Within HSE06 hybrid DFT, the (110) surface of Ag2MgGeS4 (I-4) (ending in half a plane of AgMg over S, from the bulk band edges) is found to have an E_vac − E_CBM of 4.54 eV. SnGeSeTe (Pmmm) was studied in DFT-LDA (remark: doubtful: it includes the strain energy of another functional's geometry), where its formation energy equals -0.18 eV atom⁻¹. Within HSE06 + SOC, holes in the valence band of monoclinic YPO4·2H2O (C2/c) (remark: The holes are so heavy that they may hop rather than move in bands, which the calculation assumes) is found to have a (PF/τ)_max (300 K) of 13 ×10¹⁰ W/(m K² s), a (PF/τ)_max (600 K) of 18 ×10¹⁰ W/(m K² s) and a (PF/τ)_max (900 K) of 20 ×10¹⁰ W/(m K² s). The (001) surface of SrBr2 (Pnma) (ending in half a plane of Br over Sr, half a plane of Br and 2 Br, from the bulk band edges) was studied in r2SCAN+rVV10, where its surface ionization potential (IP) equals 8.15 eV.